compound	space group	system	theory	proportion of heat-carrying phonon scattering due to 4-phonon interactions at room temperature (Peierls-Boltzmann equation, machine-learning force field) [%]	MLIP-BTE mean free path Λ_50 at 50% thermal conductivity accumulation at room temperature [nm]	300 K lattice thermal conductivity (LTC) along a from the Peierls–Boltzmann equation using a machine-learned potential [W/(m·K)]	MLIP-BTE κ_l ∥ b at room temperature [W/(m·K)]	MLIP-based BTE lattice thermal conductivity along c at room temperature [W/(m·K)]
ZnBeTe2 (zinc beryllium telluride)	No. 115	temperature: 300	Boltzmann equation in PET-MAD, on a structure that the potential relaxed and DFT didn't	10.0	366.8	22.35	22.35	15.98